Calculated properties

DFT (r2SCAN) gives GePd₄Si (space group No. 62) an electrons per atom (filled shells, Si 3p) of 2.7 and a band centre from the Fermi level (filled shells, Si 3p) of -4.68 eV.
DFT (r2SCAN) predicts that FeMnZr (space group No. 38) has a states at the Fermi level per eV per atom of its element (Zr 4d) of 0.53, a states at the Fermi level per eV per atom of its element (Mn 3d) of 0.51 and a states at the Fermi level per eV per atom of its element (Fe 3d) of 0.44.
DFT-PBEsol predicts that AgF₂H (space group No. 194) (+1.5% [1-100]/[0001] shear strain) has a theoretical smallest direct gap of 1.438 eV.
DFT (r2SCAN) predicts that Ce2Tc3Cu (space group C2/m) has an electrons per atom (filled shells, Cu 3d) of 9.6 and a band centre from the Fermi level (filled shells, Cu 3d) of -3.43 eV.
DFT (r2SCAN) gives AlCuGaNi (space group No. 216) an elastic constant (C11) of 180 GPa, an elastic constant (C12) of 146 GPa and an elastic constant (C44) of 107 GPa.
r2SCAN with spin–orbit coupling predicts that n-type carriers in Cu₂SSe₂Zr (space group No. 12) (remark: The undoped crystal's own electrons and holes change the coefficient by 10 μV/K or more up to 10¹⁸ per cm³ at 600 K and up to 10¹⁹ at 900 K, and the second set's often at heavier doping and lower temperature too. Those values hang on the gap, and on giving electrons and holes the same relaxation time. r2SCAN usually makes a gap too narrow) has a Seebeck coefficient at 300 K (doping 1e+18 per cm³) of -517 μV/K, a Seebeck coefficient at 300 K (doping 1e+19 per cm³) of -321 μV/K, a Seebeck coefficient at 300 K (doping 1e+20 per cm³) of -146 μV/K and a Seebeck coefficient at 300 K (doping 1e+21 per cm³) of -21 μV/K.
DFT (r2SCAN) predicts that UMo13P9 (space group P-6m2) has an electrons per atom (filled shells, U 6d) of 2.8, a band centre from the Fermi level (filled shells, U 6d) of -3.85 eV, an electrons per atom (filled shells, U 5f) of 3.0, a band centre from the Fermi level (filled shells, U 5f) of -1.01 eV, an electrons per atom (filled shells, Mo 4d) of 5.4 and a band centre from the Fermi level (filled shells, Mo 4d) of -3.17 eV.
DFT (r2SCAN) gives CoNbRu(102) (space group No. 107) a surface energy of 2.7 J/m².
DFT (r2SCAN) predicts that GaOY₃ (space group No. 221) has a colour CIELAB (L*) of 82, a colour CIELAB (a*) of 6, a colour CIELAB (b*) of 4 and a colour CIELAB (C*) of 7.
GFN1-xTB (tight binding) gives a neutral C vacancy in Si3CGe2 (space group Imm2) (30-atom cell) a density of states within about 0.4 eV of the Fermi level of 0.160 states/eV per atom.
PBEsol+D3(BJ) predicts that CsSnFBr2 (space group P21/m) has a lowest optical phonon at the zone centre (negative if imaginary) of 34.48 cm⁻¹.
r2SCAN+rVV10 gives HoScO3 (space group Pnma) (remark: 4f moments left out) a net moment of 0.0 μB per atom.
DFT (r2SCAN) gives ZrCuSiAs-type AsLaOZn an energy above hull of 0.0 meV/atom, a cohesive energy of 4.86 eV/atom and a density of 6.43 g/cm³.
r2SCAN+rVV10 predicts that Cl₆K₂NaTl (space group No. 14) has a theoretical band gap of 2.8 eV.
r2SCAN+rVV10 gives chromium selenide bromide (space group No. 156) an electrons per atom (filled shells, Cr 3d) of 4.7, a band centre from the valence band top (filled shells, Cr 3d) of -1.93 eV, an electrons per atom (filled shells, Se 4p) of 4.5, a band centre from the valence band top (filled shells, Se 4p) of -2.19 eV, an electrons per atom (filled shells, Br 4p) of 5.4 and a band centre from the valence band top (filled shells, Br 4p) of -3.61 eV.
DFT-PBEsol gives InAsS4 (space group I-4) a long-wavelength refractive index (mean over directions) of 2.510 and a birefringence (extraordinary less ordinary index) of 0.090.